Simulation summary

We ran DFT-PBEsol on HgCd<sub>6</sub>Se<sub>5</sub>Te<sub>2</sub> [R3m] and found that its unit-cell volume (hexagonal axes, Z = 3) is 1258 Å³ and its volume per atom is 29.95 Å³.
We ran DFT-r2SCAN on Ti<sub>2</sub>Fe<sub>3</sub>P [P6<sub>3</sub>/mmc] and found that its unit-cell volume (12 atoms) is 152.0 Å³ and its volume per atom is 12.67 Å³.
When cubic yttrium oxide [Ia-3] is calculated with PBE0, the unit-cell volume (80 atoms) is 1187 Å³.
When gallium monoxide [Immm] is calculated with PBEsol+D3, the unit-cell volume is 107.9 Å³ and the number of formula units Z is 4.
When InAl<sub>5</sub>Sb<sub>6</sub> [P31m] is calculated with DFT-PBE, the unit-cell volume (12 atoms) is 373.8 Å³.
When InB6As3Sb4 [R3m] is calculated with DFT-r2SCAN, the unit-cell volume (hexagonal axes) is 778.9 Å³ and the number of atoms in the cell is 42.
We ran DFT-r2SCAN on YbMgGa<sub>4</sub> [P-6m2] and found that its unit-cell volume (Z = 1) is 113.7 Å³.
We ran MACE-MPA-0 (machine-learned potential) on Y<sub>4</sub>Sb<sub>3</sub>Bi [I4/mmm] and found that its unit-cell volume (16 atoms) is 488.6 Å³ and its volume per atom is 30.54 Å³.